Calculated properties

hexagonal Ga2TeSe [P6_3mc]; TASK; computed min. direct gap minus E_g (TASK mGGA): 0.00 eV
layered monoclinic germanium disulfide; TASK; computed min. direct gap minus E_g (TASK mGGA): 0.00 eV
AlAsO4 [P3121]; TASK; computed min. direct gap minus E_g (TASK mGGA): 0.06 eV
Ba3SnS4 [R3m]; TASK; computed min. direct gap minus E_g (TASK mGGA): 0.00 eV